Simulation summary

compound; space group; theory; result
MgMoAl2B8; P6/mmm, #191; r2SCAN; "logarithmic average phonon frequency ω_log 33.7 meV; r2SCAN London penetration depth λ_L in the clean limit 54 nm; r2SCAN superconducting coherence length in the clean limit 193 nm; r2SCAN superconducting gap anisotropy on the Fermi surface 83 %; twice the first moment of the Eliashberg function α²F(ω) in r2SCAN 1469 meV²"
tin monoxide (001)–copper (111) interface; -; r²SCAN+rVV10; interfacial separation 2.29 angstrom